FePd6Al in #65; DFT-r2SCAN; elastic modulus c44: 75.4 GPa; elastic modulus c55: 81.3 GPa; elastic modulus c66: 91.1 GPa
Mn2Pd3Au6 in #12; DFT-r2SCAN; elastic modulus c11: 209 GPa; elastic modulus c12: 134 GPa; elastic modulus c13: 116 GPa; elastic modulus c22: 184 GPa; elastic modulus c23: 139 GPa; elastic modulus c33: 202 GPa
CrMnCoGe in #216; DFT-r2SCAN; elastic modulus c11: 175 GPa; elastic modulus c12: 96.9 GPa; elastic modulus c44: 116 GPa
alpha-bismuth orthoniobate; DFT-r2SCAN; elastic modulus c44: 40.5 GPa; elastic modulus c55: 18.7 GPa; elastic modulus c66: 26.5 GPa
SrV(BO3)2 in P-1; r2SCAN+U; elastic modulus c44: 37.2 GPa; elastic modulus c55: 36.5 GPa; elastic modulus c66: 89.1 GPa; elastic modulus c14: -15.6 GPa; elastic modulus c15: 25.5 GPa; elastic modulus c16: 3.3 GPa
CaZrGeO5 in #2; DFT-r2SCAN; elastic modulus c45: 9.7 GPa; elastic modulus c46: 5.8 GPa; elastic modulus c56: 10.8 GPa
AgHgPS4 in Pc; DFT-r2SCAN; elastic modulus c44: 16.3 GPa; elastic modulus c55: 16.9 GPa; elastic modulus c66: 12.7 GPa; elastic modulus c15: 3.8 GPa; elastic modulus c25: -2.0 GPa; elastic modulus c35: -2.1 GPa
Y3GeO7 in #20; r2SCAN and HSE06; elastic modulus c11: 246 GPa; elastic modulus c12: 87.1 GPa; elastic modulus c13: 121 GPa; elastic modulus c22: 259 GPa; elastic modulus c23: 127 GPa; elastic modulus c33: 284 GPa
Y3RhPt2GaSn2 in Amm2; DFT-r2SCAN; elastic modulus c11: 141 GPa; elastic modulus c12: 100 GPa; elastic modulus c13: 100 GPa; elastic modulus c22: 184 GPa; elastic modulus c23: 72.9 GPa; elastic modulus c33: 187 GPa
MgIrPd2B in #123; DFT-r2SCAN; elastic modulus c11: 323 GPa; elastic modulus c12: 84.7 GPa; elastic modulus c13: 100 GPa; elastic modulus c33: 419 GPa; elastic modulus c44: 71.5 GPa; elastic modulus c66: 20.2 GPa
Ca5Sn3H in #140; DFT-r2SCAN; elastic modulus c11: 80.8 GPa; elastic modulus c12: 17.8 GPa; elastic modulus c13: 27.2 GPa; elastic modulus c33: 53.8 GPa; elastic modulus c44: 27.4 GPa; elastic modulus c66: 30.3 GPa
Ca4RhAg in C2/c; DFT-r2SCAN; elastic modulus c46: 2.1 GPa
AgInCr4S8 in F-43m; DFT-r2SCAN; elastic modulus c11: 121 GPa; elastic modulus c12: 72.0 GPa; elastic modulus c44: 44.4 GPa
C12H8O4Pb in #15; r2SCAN+rVV10; elastic modulus c46: 4.7 GPa
Ca2FePtO6 in #12; r2SCAN+U; elastic modulus c11: 260 GPa; elastic modulus c12: 119 GPa; elastic modulus c13: 155 GPa; elastic modulus c22: 255 GPa; elastic modulus c23: 112 GPa; elastic modulus c33: 279 GPa
TiRh2 in #62; DFT-r2SCAN; elastic modulus c44: 71.2 GPa; elastic modulus c55: 70.3 GPa; elastic modulus c66: 94.8 GPa
Ca3Ga5 in Cmcm; DFT-r2SCAN; elastic modulus c44: 38.4 GPa; elastic modulus c55: 49.0 GPa; elastic modulus c66: 40.5 GPa
CaP4 in P21/c; DFT-r2SCAN; elastic modulus c46: 1.1 GPa
La4BiPS2 in #10; r2SCAN+rVV10; elastic modulus c46: 23.3 GPa
strontium nitride fluoride in #160; DFT-r2SCAN (remark: elastically unstable); elastic modulus c11: 118 GPa; elastic modulus c12: 37.1 GPa; elastic modulus c13: 15.9 GPa; elastic modulus c33: 120 GPa; elastic modulus c44: -4.6 GPa; elastic modulus c14: -6.1 GPa
HfPt2 in #63; DFT-r2SCAN; elastic modulus c44: 14.0 GPa; elastic modulus c55: 74.2 GPa; elastic modulus c66: 69.2 GPa
CrCo3As4 in Pm; DFT-r2SCAN; elastic modulus c46: -2.3 GPa
Ba2RuRhSi2 in #115; r2SCAN+rVV10; elastic modulus c11: 115 GPa; elastic modulus c12: 36.1 GPa; elastic modulus c13: 12.4 GPa; elastic modulus c33: 25.8 GPa; elastic modulus c44: 7.2 GPa; elastic modulus c66: 61.0 GPa
NaMnGe2O6 in #15; r2SCAN+U; elastic modulus c44: 53.2 GPa; elastic modulus c55: 23.5 GPa; elastic modulus c66: 53.7 GPa; elastic modulus c15: 14.0 GPa; elastic modulus c25: 23.3 GPa; elastic modulus c35: 12.9 GPa